Simulation summary

CoSbS4 in C2/m; r2SCAN+rVV10; crystallographic density D_x: 4.345 g cm⁻³; mean distance to the closest neighbouring atom: 2.322 angstrom; a-axis lattice constant: 11.50 angstrom; unit-cell parameter b: 3.477 angstrom; lattice parameter c: 6.004 angstrom; lattice angle β of the conventional cell: 100.3 °